DFT results

With r²SCAN+rVV10, we obtain for the (10-11) surface plane of rhombohedral CsSmS2 (R-3m, No. 166) (outermost layer half a plane of Cs, subsurface S) (remark: 4f levels left out) an occupied surface-state energy relative to the VBM of 0.15 eV and a directionally averaged tensile surface stress of 0.3 N/m.
Calculations on Ti5MoAl2 (I4/mmm) with DFT-r2SCAN yield a 3d-projected local density of states at the Fermi level per eV per titanium atom of 0.54, a 4d-projected local density of states at the Fermi level per eV per molybdenum atom of 0.20 and a 3p-projected local density of states at the Fermi level per eV per aluminum atom of 0.23.
Calculations on triclinic C16H14CoN4O2S2 (P-1, No. 2) with r²SCAN+rVV10 yield a stiffness coefficient c11 of 42.5 GPa, a stiffness coefficient c12 of 13.8 GPa, a stiffness coefficient c13 of 10.3 GPa, a stiffness coefficient c22 of 22.9 GPa, a stiffness coefficient c23 of 11.1 GPa and a stiffness coefficient c33 of 13.7 GPa.
With SOGGA, we obtain for trigonal Cd3Zn3SeTe5 (P3m1, No. 156) (at a pressure of 1.5 GPa) a calculated smallest valence-to-conduction band gap at the same k-point of 0.249 eV.
Calculations on cubic YFeF6 (Fm-3m, No. 225) with r²SCAN+U and HSE06 (remark: has imaginary modes) yield a highest infrared-active longitudinal optical mode frequency of 631 cm-1.
Calculations on electrons in BaBi2O4 (R-3m) with HSE06 with spin–orbit coupling yield a max. power factor/τ (T = 300 K) of 17 ×10¹⁰ W/(m K² s), a max. power factor/τ (T = 600 K) of 29 ×10¹⁰ W/(m K² s) and a max. power factor/τ (T = 900 K) of 33 ×10¹⁰ W/(m K² s).
With r²SCAN with HSE06 band edges, we obtain for the point defect V_K in tetragonal K3Zn2F7 (I4/mmm, No. 139) (at (0, 0, 0.18) on a 4e lattice site) (remark: further charges may be stable) a (-/0) thermodynamic transition level above the valence band edge of 1.50 eV and a (-/0) thermodynamic transition level below the conduction band edge of 5.12 eV.
With HSE06 with spin–orbit coupling, we obtain for electrons in skutterudite IrP3 (Im-3) a Seebeck coefficient at 900 K and a carrier concentration of 1e+18 cm⁻³ of -26 uV/K, a Seebeck coefficient at 900 K and a carrier concentration of 1e+19 cm⁻³ of -538 uV/K, a Seebeck coefficient at 900 K and a carrier concentration of 1e+20 cm⁻³ of -367 uV/K and a Seebeck coefficient at 900 K and a carrier concentration of 1e+21 cm⁻³ of -176 uV/K.
With DFT-r2SCAN, we obtain for monoclinic Nd(OH)2Cl (P2_1/m, No. 11) a stiffness coefficient c11 of 87.6 GPa, a stiffness coefficient c12 of 42.7 GPa, a stiffness coefficient c13 of 25.7 GPa, a stiffness coefficient c22 of 137 GPa, a stiffness coefficient c23 of 49.8 GPa and a stiffness coefficient c33 of 100 GPa.
Calculations on trigonal BaNbTeO6 (P-31c, No. 163) with DFT-r2SCAN yield an ε_2^inter(0.5 eV) of 0.00, an ε_2^inter(0.75 eV) of 0.00, an ε_2^inter(1 eV) of 0.00, an ε_2^inter(1.25 eV) of 0.00, an ε_2^inter(1.5 eV) of 0.21 and an ε_2^inter(2 eV) of 4.3.
Calculations on brownmillerite Ba2In2O5 (biaxially strained by -1% in the (001) plane) with DFT-r2SCAN yield a total energy per atom referenced to zero strain of 2.263 meV per atom and a direction-averaged in-plane stress σ_ip (positive for tension) of -1.937 GPa.
Calculations on tetragonal Pd8In2Se (P4/mmm, No. 123) with DFT-r2SCAN yield an electronic DOS at the Fermi energy of 0.29 per eV per atom.
Calculations on monoclinic RaPbDyTaO6 (P2_1/c, No. 14) with DFT-r2SCAN yield a decomposition energy ΔE_d (compound minus competing phases) of 29 meV per atom.
Calculations on SrMg6Ag4 (P-6m2) with DFT-r2SCAN yield a principal EFG component V_zz at the Sr site of -1.67 ×10²¹ V/m², a quadrupole asymmetry parameter for strontium of 0.00, a magnitude of e²qQ/h at the Sr site of 12.3 MHz and a position of the highest-frequency peak in the strontium NQR spectrum of 2.05 MHz.
With r²SCAN+rVV10, we obtain for triclinic C14H10CuN2O8 (P-1, No. 2) a valence band edge splitting ΔE_v between spin channels of 0.58 eV and a width of the fully spin-polarized energy window above the CBM of 0.00 eV.
With r²SCAN with HSE06 band edges, we obtain for the point defect Li_Ca in tetragonal CaCu2O4 (I4_1/a, No. 88) a (-/+) thermodynamic transition level above the valence band edge of 0.71 eV and a (-/+) thermodynamic transition level below the conduction band edge of 1.56 eV.
With G0W0@r²SCAN, we obtain for rhombohedral BeBON (R3m, No. 160) a calculated min. direct gap (G0W0, incl. SOC) of 8.71 eV and a smallest vertical gap minus band gap by single-shot GW including spin-orbit effects of 1.11 eV.
With r²SCAN+rVV10, we obtain for orthorhombic C2H4Cl2 (Pnma, No. 62) an average Bader charge of C of 0.11 e, an average Bader charge of H of 0.07 e and an average Bader charge of Cl of -0.26 e.
With HSEsol, we obtain for monoclinic Sr2MnHgO2Se2 (Cm, No. 8) a mean atomic volume of 21.8 Å^3/atom.
Calculations on Fe2GeI8 (C2/m) with r²SCAN+U+rVV10 yield a paramagnetic Curie temperature θ_p of -141 K.
With DFT-r2SCAN, we obtain for Bi2Nb3S6 (P63/mcm) (remark: without LO-TO splitting) a maximum zone-center phonon frequency (no LO-TO splitting) of 426 cm-1.
With r²SCAN+U, we obtain for MnGa2TeO8 (Cmmm) an elastic shear modulus of 111 GPa, a Young's modulus of 281 GPa, a Poisson's ratio of 0.27, a ρ of 6.10 g/cm^3, a modulus of hydrostatic compression of 190 GPa and a universal anisotropy index A^U of 1.7.
With DFT-r2SCAN, we obtain for orthorhombic Sr3Ga2Si3 (Cmcm, No. 63) a ρλ figure of merit along the worst transport axis of 48.7 ×10⁻¹⁶ Ω m².
With PET-MAD-S 1.6 (machine-learned potential), we obtain for monoclinic Pd5Al (C2/m, No. 12) a bulk modulus B of 168 GPa.